First-principles data

Compound, System, Method, Bandwidth of the frontier d states [eV], Magnitude of the largest tight-binding hopping matrix element of the frontier d bands [eV], Dimension of the network formed by the dominant hoppings t_ij, Frontier d-level spread [eV]
belloite (Cu(OH)Cl), bands: r2scan, r²SCAN, 1.43, 0.193, 2, 0.63